[r²SCAN] AlPd4Sc2La [R-3m, rhombohedral]: nearest-neighbour Pd–Al distance = 2.55 angstrom, nearest-neighbour Sc–Pd distance = 2.67 angstrom, nearest-neighbour La–Pd distance = 3.18 angstrom
[r²SCAN] NdP5 [P21/m, monoclinic]: dNN(P–P) = 2.16 angstrom, nearest-neighbour Nd–P distance = 3.04 angstrom